Simulation summary

Compound, Symmetry, Theory, Size of the Ca NMR quadrupolar coupling CQ [MHz], Highest NQR transition frequency for Ca [MHz], EFG asymmetry parameter η at the B site
SrCaPt8B2, P6/mmm, DFT (r2SCAN), 2.19, 0.469, 0.00